{"compound": "TaV2SiC4", "space_group": "P3m1", "method": "r²SCAN", "unit cell volume (Z = 1) [Å³]": 94.03}